Calculated properties

AM05 predicts that NbWCN in P3m1, No. 156 has a unit-cell volume of 42.29 Å³ and a number of formula units Z of 1.

PET-OMat-S (machine-learned potential) gives Cu$_{2}$SiO$_{4}$ in I$\bar{4}$2m, No. 121 a volume of the unit cell (Z = 2) of 164.9 Å³.

DFT (r2SCAN) gives Pr4GaSe3 in Pm-3m a unit cell volume of 222.3 Å³, a number of atoms in the cell of 8 and a volume per atom of 27.79 Å³.

PET-OMat-S (machine-learned potential) gives PtNi3Ge4 in Cmmm a unit-cell volume of 223.7 Å³ and a number of formula units Z of 2.

DFT (r2SCAN) predicts that Y$_{4}$Co$_{3}$Cu in Pmm2, No. 25 has a conventional cell volume (8 atoms) of 168.5 Å³.

DFT (r2SCAN) predicts that CaGd$_{3}$N$_{4}$ in Pm$\bar{3}$m, No. 221 has a conventional cell volume (8 atoms) of 121.5 Å³.

DFT (PBEsol) gives β-Li$_{5}$AlO$_{4}$ a unit cell volume (20 atoms) of 185.2 Å³.

PET-OMat-S (machine-learned potential) gives NiFe in R-3m a conventional cell volume (hexagonal axes) of 67.29 Å³ and a number of atoms in the cell of 6.

PET-OMat-S (machine-learned potential) predicts that Ta$_{4}$W in R$\bar{3}$m, No. 166 has a unit cell volume (hexagonal axes, 15 atoms) of 266.9 Å³.

DFT (r2SCAN) gives YAuS$_{2}$ in P2/m, No. 10 a conventional cell volume (8 atoms) of 187.6 Å³.

DFT (r2SCAN) predicts that Li$_{2}$MgSiS$_{4}$ in I$\bar{4}$, No. 82 has a unit-cell volume (Z = 2) of 323.1 Å³.

DFT (PBEsol) gives Ta$_{8}$Nb$_{2}$B$_{5}$ in C2/m, No. 12 a unit cell volume (30 atoms) of 428.2 Å³ and a volume per atom of 14.27 Å³.

DFT (r2SCAN) gives Sr$_{2}$LaPuO$_{6}$ in P2$_{1}$/c, No. 14 a volume of the conventional unit cell (Z = 2) of 323.4 Å³.

DFT (r2SCAN) gives Zr$_{3}$RhIr$_{2}$Zn$_{3}$ in P$\bar{6}$2m, No. 189 a volume of the conventional unit cell (9 atoms) of 150.6 Å³.

DFT (PBEsol) gives Gd3Ni3AlGa2 in Amm2 a cell volume V (18 atoms) of 315.5 Å³.

MACE-MPA-0 (machine-learned potential) predicts that Sc$_{4}$In$_{2}$AlN$_{7}$ in I4mm, No. 107 has a volume of the unit cell (28 atoms) of 324.7 Å³ and a volume per atom of 11.60 Å³.

DFT (PBEsol) gives MnPd$_{3}$Ni$_{12}$ in P4/mmm, No. 123 a volume of the conventional unit cell of 181.8 Å³ and a number of formula units Z of 1.

DFT-LDA gives Rb3WO3F3 in R3 a unit-cell volume (hexagonal axes, Z = 3) of 531.5 Å³.

r2SCAN+rVV10 predicts that CaB$_{3}$C$_{3}$ in P$\bar{6}$2m, No. 189 has a volume of the conventional unit cell (7 atoms) of 83.09 Å³ and a volume per atom of 11.87 Å³.

PBE+D3(BJ) predicts that SnGeBi$_{3}$SbTe$_{8}$ in Cm, No. 8 has a conventional cell volume (Z = 2) of 898.6 Å³.

DFT (r2SCAN) predicts that Pd$_{14}$BiPbAs$_{4}$ in Cmmm, No. 65 has a unit cell volume of 678.7 Å³ and a number of formula units Z of 2.

r2SCAN+rVV10 gives Sc2I2Br in C2/m a cell volume V (Z = 4) of 645.2 Å³.

DFT (PBE) gives Dy2NdFe9Al6 in P6/mmm a volume of the conventional unit cell of 281.5 Å³ and a number of formula units Z of 1.

DFT-LDA predicts that Nb$_{2}$N in R$\bar{3}$m, No. 166 has a unit cell volume (hexagonal axes) of 120.3 Å³, a number of atoms in the cell of 9 and a volume per atom of 13.36 Å³.